DFT-r2SCAN gives MgTe (No. 216) (-1% strain applied along the [001] axis) an ε<sub>s</sub> of 7.3. In the lab, unstrained MgTe (β, wurtzite, P63mc) shows a static permittivity of 6.1.
DFT-r2SCAN gives Fe<sub>5</sub>Mn<sub>5</sub>C<sub>4</sub> (No. 1) a g(E<sub>F</sub>) of 0.43 per eV per atom.
DFT-r2SCAN predicts that PdLa<sub>2</sub> (No. 62) has an unscreened free-carrier plasma energy ħω_p of 2.83 eV, a smallest principal value of unscreened ħω_p of 2.30 eV, a position of the lowest plasmon resonance of 10.67 eV, a LSPR quality factor −ε′/ε″ (λ = 633 nm) of 0.45, a solar absorptance of an opaque sample of 40 % and a luminous transmittance of a 10 nm thick film of 31 %.
DFT-r2SCAN predicts that AgY<sub>2</sub>Si<sub>2</sub> (No. 12) has a NN Si–Si separation of 2.39 Å, a shortest Ag–Si bond length of 2.57 Å and a shortest Y–Si bond length of 2.96 Å.
DFT-HSE06 predicts that Tl<sub>3</sub>SbS<sub>4</sub> (No. 2) has a computed VBM–CBM gap of 1.99 eV.
DFT-HSE06 gives GaPo (No. 187) a computed minimum direct band gap of 0.13 eV, a computed SOC-corrected band gap of 0.14 eV and a computed smallest direct gap including spin–orbit coupling (SOC) of 0.22 eV.
r²SCAN+rVV10 gives C<sub>12</sub>H<sub>8</sub>Br<sub>2</sub>CuN<sub>2</sub>O<sub>5</sub> (No. 2) an energy above the hull (EAH) of 265 meV/atom, an E<sub>coh</sub> per atom of 5.06 eV/atom and a mass per unit volume of 2.41 g/cc.
DFT-r2SCAN gives Co<sub>2</sub>Gd<sub>2</sub>I (No. 187) a V<sub>zz</sub>(Gd) of 1.21 ×10²¹ V/m², an EFG asymmetry parameter η at the Gd site of 0.00, a size of the Gd NMR quadrupolar coupling C<sub>Q</sub> of 37.1 MHz, a max. NQR freq. (Gd) of 18.5 MHz, a V<sub>zz</sub>(I) of 14.5 ×10²¹ V/m² and an EFG asymmetry parameter η at the I site of 0.00.
DFT-r2SCAN predicts that CaMgBO<sub>3</sub>F (No. 62) has a mass per unit volume of 3.02 g/cc, a formation energy with respect to competing phases of 39 meV/atom and an E<sub>coh</sub> per atom of 5.98 eV/atom.
DFT-r2SCAN gives Hf<sub>2</sub>GeP (No. 194) a real relative permittivity (n² − k²) at 633 nm of 11 and an imaginary part of the dielectric constant at a wavelength of 633 nm of 21.
r²SCAN+U predicts that V<sub>2</sub>NbO<sub>6</sub> (No. 1) has a hole mass 11° off the bc-plane normal of 12 m_e, an effective mass of holes at 6° to the ab-plane normal of 36 m_e and an effective hole mass along a direction 7 degrees from the crystallographic b axis of 47 m_e.
r²SCAN+rVV10 predicts that MoSe2 on SiH has an E<sub>bind</sub> of 9.86 meV/Å², a vertical distance between the layers of 2.745 Å and an interface dipole of 0.035 eV.